Al₄RuNi₃ in P4/mmm, #123 was studied in r²SCAN (remark: metallic, and in good metals electrons carry most of the heat), where its Pugh ratio (K/G) equals 1.92, its longitudinal wave speed c_L equals 6.91 km/s, its transverse sound velocity equals 3.83 km/s, its mean sound velocity v_m equals 4.27 km/s, its Debye temp. equals 552 K and its minimal lattice thermal conductivity (k_min) equals 1.5 W/(m K).